{"formula": "tetragonal LaZnSbO", "sg": "P4/nmm", "xc": "r2SCAN", "magnetic moment per atom [Bohr magnetons per atom]": 0.00}
{"formula": "hexagonal zinc monoxide", "sg": "P6₃mc", "experiment": "ZnO (wurtzite, P63mc): hole mass 0.59 m_e", "xc": "r2SCAN", "n-type DOS effective mass [m_e]": 0.19, "300 K effective density of conduction-band states NC [per cm³]": 2.1e+18, "energy separation to the next conduction band [eV]": 2.22, "effective mass (holes) [m_e]": 2.0, "hole density-of-states effective mass [m_e]": 3.1, "valence band effective density of states Nv at 300 K [per cm³]": 1.4e+20}
{"formula": "monoclinic TaNb₄Al intermetallic", "sg": "C2/m", "xc": "r2SCAN", "Nb–Nb nearest-neighbor distance [Å]": 2.78, "closest Ta–Nb contact distance [Å]": 2.82, "closest Nb–Al contact distance [Å]": 2.84}
{"formula": "hexagonal Y₃N₂S", "sg": "P6₃/mmc", "xc": "r2SCAN", "reflectance at a wavelength of 450 nm [%]": 12, "reflectance at a wavelength of 550 nm [%]": 18, "reflectance at a wavelength of 633 nm [%]": 33, "reflectance at a wavelength of 650 nm [%]": 36}